## MnAlF<sub>5</sub> (Immm, orthorhombic), biaxially strained by +2.4% in the (100) plane
PBEsol+DMFT results
largest screened d-shell local moment in the paramagnetic phase: 4.934 μ_B
largest instantaneous d-shell moment m<sub>inst</sub>: 4.940 μ_B

## V<sub>2</sub>WSi<sub>6</sub> (C222, orthorhombic)
PBEsol+DMFT results
largest screened d-shell local moment in the paramagnetic phase: 0.207 μ_B
largest instantaneous d-shell moment m<sub>inst</sub>: 1.830 μ_B
m*/m<sub>band</sub>: 1.186

## Ta<sub>2</sub>NbRe<sub>4</sub> (C2/m, monoclinic)
PBEsol+DMFT results
largest screened d-shell local moment in the paramagnetic phase: 0.000 μ_B
largest instantaneous d-shell moment m<sub>inst</sub>: 1.691 μ_B
m*/m<sub>band</sub>: 1.010

## InRuGa (Cmcm, orthorhombic)
PBEsol+DMFT results
largest screened d-shell local moment in the paramagnetic phase: 0.121 μ_B
largest instantaneous d-shell moment m<sub>inst</sub>: 1.460 μ_B
m*/m<sub>band</sub>: 1.153

## Mn<sub>3</sub>Ir (Pm-3m, cubic)
PBEsol+DMFT results
largest screened d-shell local moment in the paramagnetic phase: 0.947 μ_B
largest instantaneous d-shell moment m<sub>inst</sub>: 2.264 μ_B
m*/m<sub>band</sub>: 2.209

## Co2PtGa3 (P4/mmm)
PBEsol+DMFT results
largest screened d-shell local moment in the paramagnetic phase: 0.107 μ_B
largest instantaneous d-shell moment m<sub>inst</sub>: 1.361 μ_B
m*/m<sub>band</sub>: 1.286

## Nb<sub>2</sub>CoSb (P2<sub>1</sub>/m, monoclinic)
PBEsol+DMFT results
largest screened d-shell local moment in the paramagnetic phase: 0.447 μ_B
largest instantaneous d-shell moment m<sub>inst</sub>: 1.760 μ_B
m*/m<sub>band</sub>: 1.475

## B19 TiAu (Pmma)
PBEsol+DMFT results
largest screened d-shell local moment in the paramagnetic phase: 0.588 μ_B
largest instantaneous d-shell moment m<sub>inst</sub>: 1.746 μ_B
m*/m<sub>band</sub>: 1.629